formula & symmetry & functional & log-log slope of magnetic moment versus volume & modulus of hydrostatic compression [GPa] \\
\hline
GaIrTi$_2$ & Cmmm & r2SCAN meta-GGA & 3.14 & 179 \\
Co$_{12}$Ti$_2$P$_7$ & P$\bar{6}$ & r2SCAN meta-GGA & 1.09 & 231 \\
europium oxysulfate & C2/c & r2SCAN meta-GGA & 0.16 & 118 \\
GaNiCoSc & F$\bar{4}$3m & r2SCAN meta-GGA & 1.23 & 136 \\